tetragonal CaYSe$_{2}$F (space group P4/nmm, no. 129); r2SCAN meta-GGA; Ca-projected mean phonon frequency 175 cm⁻¹; Y-projected mean phonon frequency 145 cm⁻¹; Se-projected mean phonon frequency 127 cm⁻¹; F-projected mean phonon frequency 256 cm⁻¹
hexagonal Sr$_{2}$Au$_{3}$Al$_{6}$ (space group P$\bar{6}$2m, no. 189); r2SCAN meta-GGA; lightness (L*) 78; CIELAB a* 9; b* (CIELAB color) 0.00; colour coordinate C* (CIELAB) 9
NaPrTiO4 (space group P4/nmm), electrons; HSE06 hybrid DFT; thermoelectric power (TEP) at 600 K with doping of 1e+18 per cubic centimetre -621 uV/K; thermoelectric power (TEP) at 600 K with doping of 1e+19 per cubic centimetre -423 uV/K; thermoelectric power (TEP) at 600 K with doping of 1e+20 per cubic centimetre -225 uV/K; thermoelectric power (TEP) at 600 K with doping of 1e+21 per cubic centimetre -52 uV/K
orthorhombic NaPSSe$_{2}$ (space group Immm, no. 71); DFT (PBEsol); mean atomic volume 26 Å3/atom
Ca2Au3Ga6 (space group P-62m); r2SCAN meta-GGA (remark: metallic, and in good metals electrons carry most of the heat); Pugh ratio (K/G) 2.60; longitudinal speed of sound 3.72 km/s; speed of sound (transverse waves) 1.88 km/s; average sound velocity 2.11 km/s; T$_{D}$ 230 K; glass limit of κ$_{lat}$ 0.56 W/(m·K)
cubic ZnSe(110)/orthorhombic LaInO$_{3}$(100) stack; r²SCAN+rVV10 with HSE06 band edges; valence band discontinuity ΔE$_{v}$ (positive if higher in ZnSe) 1.99 eV; conduction band discontinuity ΔE$_{c}$ (positive if higher in ZnSe) -0.02 eV
YTi2Ge4 (space group Immm), on the lattice of YSc2Ge4; r²SCAN+SOC; D(E) averaged from about 0.2 eV below to about 0.2 eV above E$_{F}$ 0.616 states/eV per atom
Pr3RuI3 (space group P21/m); r²SCAN+rVV10; Pugh ratio (K/G) 1.68; longitudinal speed of sound 2.80 km/s; speed of sound (transverse waves) 1.61 km/s; average sound velocity 1.79 km/s; T$_{D}$ 162 K; glass limit of κ$_{lat}$ 0.31 W/(m·K)
tetragonal BaCuAsS$_{4}$ (space group I$\bar{4}$, no. 82); r²SCAN and r²SCAN+rVV10 (remark: signs depend on the cell's orientation); electronic contribution to the Pockels coefficient r$_{51}$ 10.6 pm/V; electronic contribution to the Pockels coefficient r$_{41}$ 5.29 pm/V; electronic contribution to the Pockels coefficient r$_{13}$ 9.13 pm/V; electronic contribution to the Pockels coefficient r$_{63}$ 4.56 pm/V
tetragonal Cu$_{4}$P (space group I4/m, no. 87); RPA@r²SCAN (remark: doubtful: it includes the strain energy of another functional's geometry); formation enthalpy 0.0 eV/atom
monoclinic CuSi$_{2}$P$_{3}$ (space group Cc, no. 9), negative charge carriers (e⁻); r²SCAN + SOC (remark: The undoped crystal's own electrons and holes change the coefficient by 10 μV/K or more up to 10¹⁸ per cm³ at 600 K and up to 10¹⁹ at 900 K, and the second set's often at heavier doping and lower temperature too. Those values hang on the gap, and on giving electrons and holes the same relaxation time. r2SCAN usually makes a gap too narrow. HSE06 gives these bands a gap of 0.98 eV); maximum PF/τ at 300 K with a Seebeck coefficient of at least 100 μV/K in magnitude 9.6 ×10¹⁰ W/(m K² s)
monoclinic Mg$_{3}$Ga$_{2}$Sn$_{2}$ (space group C2/m, no. 12); r2SCAN meta-GGA; Ga-4s N(E$_{F}$) per eV per Ga atom 0.10; Ga-4p N(E$_{F}$) per eV per Ga atom 0.33; Sn-5s N(E$_{F}$) per eV per Sn atom 0.031; Sn-5p N(E$_{F}$) per eV per Sn atom 0.42